DFT results

DFT-r2SCAN predicts that monoclinic La3Ru2In3 (C2/m) has a stiffness coefficient c44 of 35.7 GPa, a stiffness coefficient c55 of 16.3 GPa, a stiffness coefficient c66 of 47.0 GPa, a stiffness coefficient c15 of 2.6 GPa, a stiffness coefficient c25 of -3.6 GPa and a stiffness coefficient c35 of 0.3 GPa.
DFT-r2SCAN predicts that monoclinic TlTiV4S8 (C2/m) has an absolute value of the spin moment μS at the Ti site (SOC included) of 0.36 μB.